## SnAlAgSe4 (I-4)
r²SCAN+SOC results
intrinsic σ/τ along the a axis at 900 K: 0.00072 ×10¹⁸ per Ω m s
intrinsic σ/τ along c at 900 K: 0.00043 ×10¹⁸ per Ω m s